compound, space group, system, functional, remark, result
Ti6NiPt, "Pm-3, no. 200", periodic 1/1 multilayer, WC, -, density of states within about 0.4 eV of the Fermi level 1.302 states/eV per atom
Cs2CoPt2Se4, "Fmmm, no. 69", -, r2SCAN+rVV10, -, mean Bader basin volume (Cs) 36.6 Å³; mean Bader basin volume (Co) 14.3 Å³; mean Bader basin volume (Pt) 23.1 Å³; mean Bader basin volume (Se) 29.7 Å³
RbLiTeO4, I-4, -, r2SCAN meta-GGA, -, field gradient Vzz (Rb) 0.20 ×10²¹ V/m²; field gradient's asymmetry (Rb) 0.00; quadrupole coupling size (Rb) 0.658 MHz; highest NQR line (Rb) 0.329 MHz; field gradient Vzz (Li) 0.098 ×10²¹ V/m²; field gradient's asymmetry (Li) 0.00
CdGa4P4S, "R3m, no. 160", "V_{Ga}, under growth conditions most conducive to the defect, on the 3a site at (0, 0, 0.59)", r2SCAN with HSE06 band edges, further charges may be stable, formation energy with Fermi level in mid gap 2.21 eV